Calculated properties

| compound | space group | theory | result |
|---|---|---|---|
| cubic Pb3 S3 Se1 Sn1 | #221 | LDA | conventional cell volume (Z = 1) 198.4 Å³; volume per atom 24.81 Å³ |
| ScGe2SbTe5 | P3m1 | rVV10 | volume of the unit cell 276.0 Å³; number of formula units Z 1; volume per atom 30.67 Å³ |